Crystal, Symmetry, Theory, Heat of formation [eV atom⁻¹]
CaPtSb, Pnma, r2SCAN, -1.1
HgMo6S8, R-3, r2SCAN, -0.7